formula	symmetry	theory	result
Y$_{7}$CuIr$_{16}$O$_{48}$	P31m, #157	r2SCAN	cell volume V (72 atoms) 884.2 Å³
Sc$_{4}$ZnGa$_{3}$	Pmm2, #25	r2SCAN	unit cell volume 155.3 Å³; number of atoms in the cell 8